DFT results

compound	space group	case	method	remark	result
α-beryllium dihydride	#72	-	r2SCAN	-	specific heat cv at 298 K 2.60 J/(g K)
monoclinic Li3TaO4 (trilithium tantalate)	#12	-	r2SCAN	-	wavenumber of the highest-lying longitudinal polar phonon 826 cm^-1
hexagonal BaGeO6Te	#188	-	r²SCAN with HSE06 band edges	only lower bounds	p-type doping limit above the VBM 1.70 eV
tetragonal BaCa2FGaO4	#140	-	HSE06	-	calculated smallest direct gap 6.045 eV
monoclinic Cl3La5O10Te2	#12	-	r²SCAN with spin–orbit coupling	-	magnitude of the valence-band spin splitting 0.00 meV; valence-band linear Rashba/Dresselhaus spin-splitting coefficient 0.00 eV Å; conduction-electron spin splitting 0.00 meV; spin-splitting strength α in the conduction band 0.00 eV Å
Na4Cr3UO14	P-1	-	r²SCAN+rVV10	-	density 3.86 g/cm³; energy relative to competing phases -23 meV/atom; cohesive energy 5.07 eV/atom
hexagonal Mg(0001) on an orthorhombic BaPd(010) substrate	-	-	r²SCAN+rVV10	-	work of separation per unit area 0.734 J m-2; shortest interatomic distance across the interface 2.79 angstrom; Φ(Mg) − Φ(BaPd) 1.73 eV
cubic perovskite strontium metasilicate	-	Si interstitial (Si_i), growth conditions most conducive to defect formation	r²SCAN with HSE06 band edges	further charges may be stable	midgap formation energy 4.63 eV
orthorhombic MgO3Sn2	#62	(101) facet, top layer Sn, then O, from the bulk band edges	HSE06	-	surface electron affinity χ 3.10 eV
orthorhombic SiTaZr	#69	-	PET-OMAD-S (machine-learned potential)	-	minimum optical phonon frequency ω_min at the Γ point (imaginary modes negative) 104.6 cm^-1
Sr3InO	Pm-3m	-2% biaxial strain in the (001) plane	r2SCAN	-	minimum optical phonon frequency ω_min at the Γ point (imaginary modes negative) 83.83 cm^-1
monoclinic K2Be(SeO4)2·2H2O	#14	(100) facet, top layer O, then O and H, from the bulk band edges	HSE06	-	surface electron affinity χ 2.36 eV
Ta4Nb3Au2	C2/m	-	r2SCAN	-	CIELAB lightness L* 81; CIELAB a* (+ red, − green) 1; b* coordinate in CIELAB colour space 4; CIELAB chroma 4
fcc Ni(111) on a cubic TiC(100) substrate, lattice match 2	-	-	r²SCAN+rVV10	-	work of separation per unit area 3.39 J m-2; shortest interatomic distance across the interface 2.05 angstrom; Φ(Ni) − Φ(TiC) 0.353 eV
monoclinic AgKTe3Ti	#11	-	HSE06	-	calculated Eg^dir 0.52 eV; calculated Eg (with SOC) 0.33 eV; calculated lowest direct bandgap including spin-orbit interaction 0.42 eV
trigonal Cl6KPdSc	#149	-	r²SCAN+rVV10	-	energy separation to the next valence band of the same spin 0.00 eV
monoclinic Hf4SnV	#15	-	r2SCAN	-	mean atomic volume 21.3 A^3/atom
trigonal C2Mo3P2Ti	#156	-	PBEsol	-	mean atomic volume 12.3 A^3/atom
monoclinic Ni4PdPt	#12	-	r2SCAN	-	calculated E_gap 0.00 eV
Ca3SeS2	P-3m1	Li on Ca's site, site 2d at 1/3 2/3 0.33, in the growth that favours it most	r²SCAN with HSE06 band edges	further charges may be stable	formation energy at the VBM for charge state +1 1.97 eV; formation energy at the VBM for charge state 0 1.04 eV; formation energy at the VBM for charge state -1 1.67 eV
trigonal Al3As3InSb	#156	-	r2SCAN	-	mean atomic volume 25.8 A^3/atom
trigonal Au2InSbSn	#156	-	SG4	-	formation energy -0.10 eV/atom
Cs3NiF7	P4/mbm	-	r²SCAN+U	-	strongest IR peak position 635 cm^-1; IR intensity of the most intense mode 641 km/mol; sum of IR intensities 1587 km/mol; wavenumber of the highest-lying longitudinal polar phonon 662 cm^-1
orthorhombic CuW5	#65	-	PBEsol	-	average DOS within approximately ±0.2 eV of the Fermi level 0.808 states/eV per atom; modulus of rigidity (Hill average) 80.92 GPa; Hill-averaged Young's modulus 221.8 GPa; polarization-averaged intraband plasma energy 4.421 eV; (ρλ)_avg over directions 11.69 10⁻¹⁶ Ω m²; Poisson's ratio (Voigt–Reuss–Hill average) 0.371
SrSi7P10	P1	Li on Sr's site	HSE06	-	donor level (+1/0) above Ev 0.29 eV; donor ionization energy (+1/0) 1.07 eV; acceptor ionization energy (0/-1) 0.46 eV; acceptor level (0/-1) below Ec 0.90 eV
tetragonal AlAu2Mn	#123	-	r2SCAN	-	electric field gradient Vzz at Mn -1.75 ×10²¹ V/m²; ηQ(Mn) 0.00; magnitude of the Mn quadrupole coupling constant 14.0 MHz; Mn NQR frequency ν_NQR (highest line) 4.20 MHz; electric field gradient Vzz at Al 1.11 ×10²¹ V/m²; ηQ(Al) 0.00
orthorhombic LiTaO3 (lithium metatantalate)	#63	p-type carriers	HSE06 with spin–orbit coupling	-	Seebeck coefficient α for a doping density of 1e+18/cm³ at 600 K 763 μV K⁻¹; Seebeck coefficient α for a doping density of 1e+19/cm³ at 600 K 565 μV K⁻¹; Seebeck coefficient α for a doping density of 1e+20/cm³ at 600 K 368 μV K⁻¹; Seebeck coefficient α for a doping density of 1e+21/cm³ at 600 K 187 μV K⁻¹
hexagonal Al5C3N	#186	-	PET-MAD-S 1.6+D3(BJ) (machine-learned potential)	-	C44 105.9 GPa; Poisson's ratio (Voigt–Reuss–Hill average) 0.211; polycrystalline longitudinal sound velocity 10.10 km/s; transverse acoustic velocity vT in polycrystalline form 6.111 km/s; elastic Debye temperature θD 899.2 K
cubic F6In2MgMn	#225	-	PBEsol	-	minimum optical phonon frequency ω_min at the Γ point (imaginary modes negative) 24.67 cm^-1
rhombohedral P2Pb2Yb	#166	-	r²SCAN+rVV10	-	average Bader volume of Yb 16.1 Å^3; average Bader volume of Pb 30.5 Å^3; average Bader volume of P 27.2 Å^3
orthorhombic CaF2 (calcium difluoride)	#62	F interstitial (F_i)	r²SCAN with HSE06 band edges	-	zero-phonon transition energy for electron capture by the q = 0 defect 7.38 eV; lattice reorganization energy λ (e⁻ capture, initial q = 0) 2.80 eV; average vibrational quantum for electron capture by a centre of charge 0 64 meV; lower bound on the Huang–Rhys factor S for electron capture in charge state 0 43.5; classical activation energy for non-radiative electron capture by a centre of charge 0 1.87 eV; emission peak energy for radiative electron capture in charge state 0 4.58 eV
orthorhombic HfPt2Zn	#59	-	r2SCAN	-	mean atomic volume 16.0 A^3/atom